We ran DFT (PBE) on spinel CuCr2S4 (initial structure: Fd-3m) and found that its net spin moment is 0.72 Bohr magnetons per atom. When it is measured, the saturation moment per atom is 0.657 μB (spinel, 4.5 K). When NiAl (P4/mmm) (on the lattice of NiZn) is calculated with DFT (PBEsol), the net spin moment is 0.00 Bohr magnetons per atom. We ran r2SCANh on La2SbH3 (P-3m1) and found that its net spin moment is 0.00 Bohr magnetons per atom. When KBaGe3Te (Cmcm) is calculated with r2SCAN+rVV10, the net spin moment is 0.00 Bohr magnetons per atom. When CaEu3N2Br2 (Cm) is calculated with r2SCAN meta-GGA, the net spin moment is 2.62 Bohr magnetons per atom. We ran r2SCAN meta-GGA on Zn2(SO4)S (P21) and found that its net spin moment is 0.00 Bohr magnetons per atom. We ran r2SCAN meta-GGA on Pb4Cu3TcO12 (R3) and found that its net spin moment is 0.00 Bohr magnetons per atom. We ran r2SCAN meta-GGA on Mn4RuCu (P4/nmm) and found that its net spin moment is 0.00 Bohr magnetons per atom. When TlRuBrF5 (P21/m) is calculated with r2SCAN+rVV10, the net spin moment is 0.00 Bohr magnetons per atom. We ran HSE06 hybrid DFT on Na2AuSb (Cmcm) and found that its net spin moment is 0.00 Bohr magnetons per atom. When YPt2Al2 (I4/mmm) is calculated with DFT (PBE), the net spin moment is 0.00 Bohr magnetons per atom. When ordered In0.5Al0.5Sb (P-4m2) is calculated with r2SCAN+rVV10, the net spin moment is 0.00 Bohr magnetons per atom. We ran r2SCAN meta-GGA on Na2Au3Si (R-3m) and found that its net spin moment is 0.00 Bohr magnetons per atom. We ran r2SCAN meta-GGA on Ba2Ag2NiO2Se2 (I4/mmm) and found that its net spin moment is 0.00 Bohr magnetons per atom. We ran DFT (PBE) on ScSeCl (Pmmn) and found that its net spin moment is 0.00 Bohr magnetons per atom. When KCuGaF6 (P-421m) is calculated with r2SCAN+rVV10, the net spin moment is 0.00 Bohr magnetons per atom. We ran r2SCAN meta-GGA on CaMgIn6 (P4/mmm) and found that its net spin moment is 0.00 Bohr magnetons per atom. We ran r2SCAN meta-GGA on Mn5Ni3As4 (Pm) and found that its net spin moment is 1.08 Bohr magnetons per atom. We ran r2SCAN meta-GGA on Sc2Fe3Be (P63/mmc) and found that its net spin moment is 0.00 Bohr magnetons per atom. We ran r2SCAN0 on BeCO3 (Aem2) and found that its net spin moment is 0.00 Bohr magnetons per atom. We ran r2SCAN meta-GGA on Mn6CuBi6 (P-62m) and found that its net spin moment is 1.84 Bohr magnetons per atom. We ran r2SCAN meta-GGA on NbIn (P4/nmm) and found that its net spin moment is 0.00 Bohr magnetons per atom. When CeFe4As12 (Im-3) is calculated with r2SCAN meta-GGA, the net spin moment is 0.00 Bohr magnetons per atom. When Rb2PdO2 (Immm) is calculated with r2SCAN+rVV10, the net spin moment is 0.00 Bohr magnetons per atom. When Th3Pd3Au (R-3) is calculated with DFT (PBE), the net spin moment is 0.00 Bohr magnetons per atom. When ScRh2In (P4/mmm) is calculated with r2SCAN meta-GGA, the net spin moment is 0.00 Bohr magnetons per atom. We ran r2SCAN+rVV10 on MgGa2Br8 (P-1) and found that its net spin moment is 0.00 Bohr magnetons per atom. When Th2PNF2 (P4/nmm) is calculated with r2SCAN meta-GGA, the net spin moment is 0.00 Bohr magnetons per atom. When Zn2AlCr3O8 (R-3m) is calculated with r2SCAN meta-GGA, the net spin moment is 0.00 Bohr magnetons per atom. When Ag2CoF7 (P-1) is calculated with r2SCAN+U, the net spin moment is 0.00 Bohr magnetons per atom. We ran r2SCAN+rVV10 on SnGeS3 (P21/c) and found that its net spin moment is 0.00 Bohr magnetons per atom. When UVF6 (Fm-3m) is calculated with r2SCAN+U, the net spin moment is 0.62 Bohr magnetons per atom.